Simulation summary

According to DFT-r2SCAN, orthorhombic Au3Sb [Pmmn, no. 59] has an energy above the convex hull of 88 meV/atom, an E_coh of 3.14 eV atom⁻¹, a DOS at the Fermi level of 0.38 per eV per atom, a bare electronic specific heat coefficient γ of 3.60 mJ/(mol K²), a ρ_calc of 14.41 g/cm3 and a spin-orbit-corrected formation energy per atom of 0.072 eV atom⁻¹. According to DFT-PBEsol, tetragonal RhPtNiAl3 [P4mm, no. 99] has a frequency of the lowest Γ-point optical mode (negative values denote imaginary frequencies) of 82.07 cm-1, an orientation-averaged linear thermal expansion coefficient αL(300 K) of 11.47 ppm/K, a Grüneisen constant γ at 300 K of 2.315, a heat capacity at constant pressure (300 K) of 140.28 J/(mol K) and an absolute entropy at 298.15 K of 176.34 J/(mol K).